Calculated properties

Q: What does r2SCAN+rVV10 with HSE06 band edges give for Pm on Ga's site in GaAlSb2 [I-42d] (in the growth that favours it most)?
A: The formation energy E_f of the defect with charge +2 for a Fermi level at the top of the valence band is 3.12 eV, the formation energy E_f of the defect with charge 0 for a Fermi level at the top of the valence band is 2.44 eV, the formation energy E_f of the defect with charge -1 for a Fermi level at the top of the valence band is 3.90 eV and the formation energy E_f of the defect with charge -3 for a Fermi level at the top of the valence band is 7.61 eV.

Task: estimate the r2SCAN meta-GGA result for BaAgZn₂ [R3m, rhombohedral].
Answer: d_NN(Zn–Zn) 2.63 angstrom, nearest-neighbour bond length d(Ag–Zn) 2.66 angstrom and nearest-neighbour bond length d(Ba–Ag) 3.34 angstrom

Task: estimate the DFT (PBEsol) result for AlB₂N₃ [Cmc2₁, orthorhombic] (at 4 GPa).
Answer: frequency of the lowest Γ-point optical mode (negative values denote imaginary frequencies) 205.8 cm⁻¹, Tr(κ_L)/3 at room temperature 125.7 W/mK and mean phonon thermal conductivity κ_ph at room temperature, excluding phonon-isotope scattering 131.7 W/mK

Task: estimate the r2SCAN meta-GGA result for Pd8BiAs2 [P-1].
Answer: calculated E_g 0.0 eV

Task: estimate the DFT-LDA result for Heusler NbNi₂Sn.
Answer: mean density of states in a window of roughly ±0.4 eV centred on E_F 0.741 states/eV per atom

Q: What does r2SCAN meta-GGA give for hexagonal tungsten monocarbide [P-6m2, hexagonal]?
A: The vibrational contribution to the free energy at 50 K is 79 meV atom⁻¹, the vibrational contribution to the free energy at 100 K is 78 meV atom⁻¹, the vibrational contribution to the free energy at 200 K is 71 meV atom⁻¹, the vibrational contribution to the free energy at 298 K is 58 meV atom⁻¹, the vibrational contribution to the free energy at 600 K is -15 meV atom⁻¹ and the vibrational contribution to the free energy at 1000 K is -166 meV atom⁻¹.

Task: estimate the r2SCAN meta-GGA result for Ag₂Ga₂Sn [P4/mbm, tetragonal].
Answer: DOS at the Fermi level 0.36 per eV per atom

Task: estimate the r2SCAN meta-GGA result for Gd₅Y₁₁O₂₄ [P1, triclinic].
Answer: nearest-neighbour bond length d(Y–O) 2.25 angstrom and nearest-neighbour bond length d(Gd–O) 2.27 angstrom

Q: What does r2SCAN meta-GGA give for Y₂Al₃ [Fdd2, orthorhombic]?
A: The average vacancy-set energy is 1.57 eV.

Q: What does r2SCAN with HSE06 band edges give for a tellurium substitutional on antimony (Te_Sb) in bytízite (Cu₃SbSe₃) (growth conditions giving the lowest defect formation energy) (remark: further charges may be stable)?
A: The formation energy E_f of the defect with charge +1 for a Fermi level at the top of the valence band is 0.81 eV and the formation energy E_f of the defect with charge -1 for a Fermi level at the top of the valence band is 1.76 eV.

Task: estimate the r2SCAN+rVV10 result for Tl₃NdDy₂Te₆ [C2/m, monoclinic] (remark: 4f levels left out).
Answer: distance to the convex hull 2 meV atom⁻¹, calculated density 7.40 g/cm^3 and formation energy with SOC -1.202 eV per atom

Task: estimate the r2SCAN with HSE06 band edges result for a lithium substitutional on magnesium (Li_Mg) in Mg₆GeO₈ [Fm-3m, cubic] (remark: further charges may be stable).
Answer: number of unpaired electrons in the 0 charge state 1 and number of unpaired electrons in the -1 charge state 0.00